Computed values

La2NbO5 (Pnma) by DFT-r2SCAN -> average volume per atom 16.0 Å³ per atom
Mn5Ge3Br16 (Cm) by r2SCAN+U+rVV10 -> average net Bader charge per Mn atom 1.36 e, average net Bader charge per Ge atom 1.01 e, average net Bader charge per Br atom -0.61 e
TiPd6Pt (P4/mmm) by DFT-r2SCAN (remark: metallic, and in good metals electrons carry most of the heat) -> B/G 3.10, P-wave velocity VP 4.84 km s⁻¹, transverse acoustic velocity 2.30 km s⁻¹, mean acoustic wave velocity 2.58 km s⁻¹, θ_Debye 313 K, κ_min 0.87 W m-1 K-1
TaPtGa (F-43m), electrons by r2SCAN+SOC (remark: The undoped crystal's own electrons and holes change the coefficient by 10 μV/K or more up to 10¹⁸ per cm³ at 900 K, and the second set's often at heavier doping and lower temperature too. Those values hang on the gap, and on giving electrons and holes the same relaxation time. HSE06 gives these bands a gap of 1.49 eV) -> Seebeck coefficient at 600 K and a carrier concentration of 1e+18 cm⁻³ -536 μV/K, Seebeck coefficient at 600 K and a carrier concentration of 1e+19 cm⁻³ -340 μV/K, Seebeck coefficient at 600 K and a carrier concentration of 1e+20 cm⁻³ -160 μV/K, Seebeck coefficient at 600 K and a carrier concentration of 1e+21 cm⁻³ -65 μV/K
Ca2OTe (P4/nmm) by r2SCAN+D4 -> lowest q = 0 optical phonon frequency ν_opt (minus sign if imaginary) 61.36 cm-1, average high-frequency dielectric constant 5.136, isotropically averaged refractive index n(λ → ∞) 2.266
Li5SbO5 (C2/m) by DFT-r2SCAN -> dNN(Li–O) 1.94 angstrom, dNN(Sb–O) 1.97 angstrom
NbPt (Pmma) by DFT-r2SCAN -> cohesive energy of the solid 6.75 eV/atom, theoretical density 14.7 g/cm³, formation energy E_f calculated with spin–orbit coupling (SOC) -0.685 eV/atom
MgCuAs (P4/nmm), copper vacancy (V_Cu), defect formation energy minimized over growth conditions by r2SCAN with HSE06 band edges (remark: Its formation energy is below zero at every Fermi level, so either the crystal takes up this defect in bulk, or a competing phase that would limit it isn't listed) -> defect formation energy ΔHD,q (q = 0, EF = EV) -0.25 eV, defect formation energy ΔHD,q (q = -1, EF = EV) -0.25 eV
VPO4 (Cc) by r2SCAN+U shifted to the HSE06 gap -> photon energy at which the direct absorption coefficient reaches 1 μm⁻¹ 3.72 eV, calculated absorption onset relative to the band gap 0.15 eV, photon energy at which the direct absorption coefficient reaches 10 μm⁻¹ 4.20 eV, linear absorption coefficient (direct transitions, 589 nm) 0.00 per μm, ideal solar conversion efficiency of a 0.5 micron thick PV cell without phonon-assisted absorption 0.6 %
SrNb5O8 (P4/m) by DFT-r2SCAN -> strontium electric field gradient (Vzz) 1.89 ×10²¹ V/m², quadrupole asymmetry parameter for strontium 0.00, size of the Sr NMR quadrupolar coupling CQ 13.9 MHz, Sr NQR frequency ν_NQR (highest line) 2.32 MHz
Pd3ZnB (Cc) by DFT-r2SCAN -> Re(ε) at 633 nm -0.72, ε″(633 nm) 15
ScNiSi (Pnma) by DFT-r2SCAN -> phonon contribution to the Helmholtz free energy (T = 50 K) 43 meV per atom, phonon contribution to the Helmholtz free energy (T = 100 K) 41 meV per atom, phonon contribution to the Helmholtz free energy (T = 200 K) 29 meV per atom, phonon contribution to the Helmholtz free energy (T = 298 K) 6 meV per atom, phonon contribution to the Helmholtz free energy (T = 600 K) -102 meV per atom, phonon contribution to the Helmholtz free energy (T = 1000 K) -305 meV per atom